orthorhombic RbNaAu2Se2 (Amm2) by r2SCAN+rVV10 shifted to the HSE06 gap => refractive index at 589 nm for light polarized along a 2.73, nb(589 nm) 2.16, refractive index n in the crystallographic c direction at λ = 589 nm 2.58
monoclinic Pb4CdSnS6 (P2/m) by MS-PBEl => calculated Eg 0.0 eV
orthorhombic C8H5NO4 (Pna21) by r2SCAN+rVV10 => hole effective mass along a 16 m0, m*h,∥c 18 m0, hole effective mass along b 29 m0
trigonal SiC (P3m1), C_Si–Si_C double antisite, charge: 0 by DFT-r2SCAN => formation energy of a close antisite pair 5.92 eV